Calculated properties

- RhGaSe<sub>3</sub> (Pnma, #62): r2SCAN+rVV10 isochoric heat capacity (50 K) 33.0 J/(mol K), isochoric heat capacity (100 K) 75.0 J/(mol K), isochoric heat capacity (200 K) 107.5 J/(mol K), isochoric heat capacity (298 K) 116.5 J/(mol K), isochoric heat capacity (600 K) 122.5 J/(mol K), isochoric heat capacity (1000 K) 124.0 J/(mol K)
- Cr<sub>2</sub>MnNa<sub>2</sub>Se<sub>6</sub> (C2/m, #12): r²SCAN isochoric heat capacity (50 K) 77 J/(mol K), isochoric heat capacity (100 K) 176 J/(mol K), isochoric heat capacity (200 K) 242 J/(mol K), isochoric heat capacity (298 K) 258 J/(mol K), isochoric heat capacity (600 K) 271 J/(mol K), isochoric heat capacity (1000 K) 273 J/(mol K)
- NbTbBa<sub>2</sub>O<sub>6</sub> (I4/m, #87): r²SCAN isochoric heat capacity (50 K) 56 J/(mol K), isochoric heat capacity (100 K) 116 J/(mol K), isochoric heat capacity (200 K) 180 J/(mol K), isochoric heat capacity (298 K) 209 J/(mol K), isochoric heat capacity (600 K) 237 J/(mol K), isochoric heat capacity (1000 K) 245 J/(mol K)
- Ni3Sn-type LaAl3 (P63/mmc): r²SCAN isochoric heat capacity (50 K) 19.2 J/(mol K), isochoric heat capacity (100 K) 53.2 J/(mol K), isochoric heat capacity (200 K) 82.8 J/(mol K), isochoric heat capacity (298 K) 91.6 J/(mol K), isochoric heat capacity (600 K) 97.6 J/(mol K), isochoric heat capacity (1000 K) 98.8 J/(mol K)
- ordered CdSe<sub>0.25</sub>S<sub>0.75</sub> (Pmn2<sub>1</sub>, #31): r2SCAN+rVV10 isochoric heat capacity (50 K) 18.8 J/(mol K), isochoric heat capacity (100 K) 32.0 J/(mol K), isochoric heat capacity (200 K) 43.4 J/(mol K), isochoric heat capacity (298 K) 46.6 J/(mol K), isochoric heat capacity (600 K) 49.0 J/(mol K), isochoric heat capacity (1000 K) 49.6 J/(mol K)
- diarsenic pentasulfide (As2S5) (C2/c, #15): r2SCAN+rVV10 isochoric heat capacity (50 K) 54.6 J/(mol K), isochoric heat capacity (100 K) 97.3 J/(mol K), isochoric heat capacity (200 K) 140.0 J/(mol K), isochoric heat capacity (298 K) 156.8 J/(mol K), isochoric heat capacity (600 K) 169.4 J/(mol K), isochoric heat capacity (1000 K) 172.9 J/(mol K)
- perovskite sodium magnesium trifluoride (NaMgF3) (Pnma, #62): r²SCAN isochoric heat capacity (50 K) 15.0 J/(mol K), isochoric heat capacity (100 K) 47.5 J/(mol K), isochoric heat capacity (200 K) 88.5 J/(mol K), isochoric heat capacity (298 K) 105.0 J/(mol K), isochoric heat capacity (600 K) 119.0 J/(mol K), isochoric heat capacity (1000 K) 122.5 J/(mol K)
- GaLi<sub>5</sub>S<sub>4</sub> (P2<sub>1</sub>/m, #11): r²SCAN isochoric heat capacity (50 K) 36 J/(mol K), isochoric heat capacity (100 K) 105 J/(mol K), isochoric heat capacity (200 K) 187 J/(mol K), isochoric heat capacity (298 K) 217 J/(mol K), isochoric heat capacity (600 K) 241 J/(mol K), isochoric heat capacity (1000 K) 246 J/(mol K)